First-principles data

Crystal; Space group; Case; Theory; Remark; Result; lab value
zinc manganese scandium sulfide (ZnMnScS₄); Imma, orthorhombic; (101)-oriented surface, terminated by a half-occupied layer of Sc over Zn; r2SCAN meta-GGA; -; isotropic part of the surface stress tensor (positive for tension) 0.0 N/m; -
α-quartz-type GaAsO₄; P3₁21, trigonal; Cr atom occupying a Ga lattice site, at the allowed chemical potentials that minimize its formation energy; r2SCAN with HSE06 band edges; -; "formation energy in the +3 charge state with the Fermi level at the valence band maximum -3.10 eV; formation energy in the +2 charge state with the Fermi level at the valence band maximum -2.84 eV; formation energy in the +1 charge state with the Fermi level at the valence band maximum -1.80 eV; formation energy in the 0 charge state with the Fermi level at the valence band maximum 1.26 eV; formation energy in the -1 charge state with the Fermi level at the valence band maximum 6.49 eV; formation energy in the -2 charge state with the Fermi level at the valence band maximum 12.07 eV"; -
Cu₂Al₂SeS₃; C2, monoclinic; (110)-oriented surface, terminated by Se over Al, from the bulk band edges; r2SCAN meta-GGA; -; E_vac − E_VBM 5.58 eV; -
cesium zinc manganese chloride (Cs₃ZnMn₂Cl₉); R3m, rhombohedral; -; r2SCAN+U+rVV10; -; "main component Vzz of the EFG tensor at Zn 0.072 ×10²¹ V/m²; Zn quadrupolar asymmetry parameter ηQ 0.16; magnitude of the Zn quadrupole coupling constant 0.212 MHz; highest ν_NQR(Zn) 0.063 MHz"; -
Ba-Ag-Zn-Ga compound BaAgZn₂Ga; Imm2, orthorhombic; under 3 GPa pressure; GGA-PBEsol; -; lowest Γ-point phonon frequency excluding acoustic modes (imaginary reported as negative) 36.43 cm^-1; -
bismuth indium telluride (BiIn₃Te₄); Immm, orthorhombic; -; r2SCAN+rVV10; -; DOS at the Fermi level (SOC included) 0.53 per eV per atom; -
Mn-Co compound Mn₅Co₃; Cmmm, orthorhombic; -; PBEsol+DMFT at 600 K with a fixed double counting; -; magnetic-ion contribution to the states at the poorer edge of the DMFT gap (0 if there is no gap or a wide band sets it) 0.00 %; -
Pd-Pt-Sn compound Pd₂Pt₂Sn; C2/m, monoclinic; -; r2SCAN meta-GGA; -; "modulus of rigidity 37.2 GPa; Young's modulus 105 GPa; lateral contraction ratio ν 0.41; mass density 15 g/cc; B 200 GPa; Ranganathan–Ostoja-Starzewski anisotropy index 1.3"; -
Mn-Ni-Al compound MnNiAl₂; P4/mmm, tetragonal; -; r2SCAN meta-GGA; -; "average QTAIM charge of Mn -0.58 e; average QTAIM charge of Ni -1.99 e; average QTAIM charge of Al 1.28 e"; -
cesium silver neptunium selenide (Cs₂Ag₂NpSe₄); C2/m, monoclinic; -; r2SCAN+rVV10 shifted to the HSE06 gap; -; "calculated absorption threshold measured from the band-gap energy 0.28 eV; photon energy at which the direct absorption coefficient reaches 10 μm⁻¹ 2.28 eV; 589 nm absorption coefficient due to k-conserving transitions 4.3 per μm; ideal solar cell efficiency for a 0.5 μm thick absorber with direct absorption only 23.6 %"; -
cobalt manganese nitride (CoMn₃N₄); I4̄2m, tetragonal; -; r2SCAN meta-GGA; -; "average QTAIM charge of Co 1.10 e; average QTAIM charge of Mn 1.47 e; average QTAIM charge of N -1.38 e"; -
Ca3La4; -; (101) film, about 11 Å thick ({771} on the underlying cubic axes), with Li for the outermost Ca; GGA-PBEsol; -; E_vac − EF 2.95 eV; -
manganese oxide (Mn₂O₃); Pbca, orthorhombic; -; HSE06 hybrid DFT; -; calculated band gap Eg 1.55 eV; Mn2O3 (ζ, perovskite, P-1): band gap = 0.45 eV (direct)
YIr4In; F-43m; -; r2SCAN meta-GGA; -; "CIELAB lightness L* 87; CIELAB a* -2; b* 10; metric chroma C*ab 11"; -
V₂AlC(0001) [P6₃/mmc]/MoS₂(0001) [R3m]; -; -; r2SCAN+rVV10; -; "minimum interfacial distance 2.28 angstrom; interface dipole Δ 0.10 eV"; -
Th2NbB6C3; P6/mmm; -; r2SCAN meta-GGA; -; "real relative permittivity (n² − k²) at 633 nm 1.7; imaginary part of the relative permittivity at 633 nm 17"; -
Sr-Ag-Al-Sn compound Sr₂Ag₄AlSn₃; P4̄m2, tetragonal; recoil-free γ-ray resonance absorption by tin-119; r2SCAN meta-GGA; -; site-averaged isomer shift δIS (CaSnO₃ or SnO₂ reference) 1.93 mm/s; -
Cd₂OSe; I4̄2d, tetragonal; O self-interstitial; HSE06 hybrid DFT; further charges may be stable; "(2+/0) CTL above the VBM 0.25 eV; (2+/0) CTL below the CBM 0.58 eV"; -
Sc-Au compound Sc₆Au₅; Immm, orthorhombic; -; r2SCAN meta-GGA; -; "Im ε_inter at ħω = 0.5 eV 96; Im ε_inter at ħω = 0.75 eV 64; Im ε_inter at ħω = 1 eV 28; Im ε_inter at ħω = 1.25 eV 17; Im ε_inter at ħω = 1.5 eV 11; Im ε_inter at ħω = 2 eV 6.9"; -
AgCN; R3m, rhombohedral; -; HSE06 hybrid DFT; -; "high-frequency dielectric constant ε∞ 3.35; refractive index 1.83; birefringence Δn 0.329; electronic zero-frequency reflectivity R(0) 0.086; electronic contribution to the polarizability 5.27 Å³ per formula unit"; refractive index = 1.94 (trigonal, at 589 nm, along c)
magnesium beryllium sulfide (MgBeS₂); I4̄2d, tetragonal; -; r2SCANh; -; "calculated smallest direct band-gap energy Eg,dir 4.23 eV; mass density 2.24 g/cc"; -
scandium zinc aluminum germanide (Sc₃ZnAl₃Ge₂); P6̄2m, hexagonal; -; r2SCAN meta-GGA; -; ρλ along the worst axis 22.0 ×10⁻¹⁶ Ω m²; -
hafnium tin germanide (Hf₆Sn₂Ge); -; (101̄0) thin film, ~13 Å thick, indexed on the ordered crystal's axes, outermost Sn replaced by In; GGA-PBEsol; -; electronic DOS in a window of about ±0.2 eV centered on the Fermi energy 1.024 states/eV per atom; -
hexagonal YPO₄; P6₂22, hexagonal; -; r2SCAN meta-GGA; -; "electron occupation of the 4d subshell per yttrium atom 1.1; mean energy of the filled yttrium 4d states measured from the valence band edge -3.18 eV; electron occupation of the 3p subshell per phosphorus atom 1.0; mean energy of the filled phosphorus 3p states measured from the valence band edge -4.86 eV; electron occupation of the 2p subshell per oxygen atom 5.0; mean energy of the filled oxygen 2p states measured from the valence band edge -2.56 eV"; -